Crystal  Symmetry  Theory  Unit cell volume (Z = 1) [Å³]
calcium thallium silicide (CaTl₂Si₂)  P4mm  PET-OMat-S (machine-learned potential)  151.8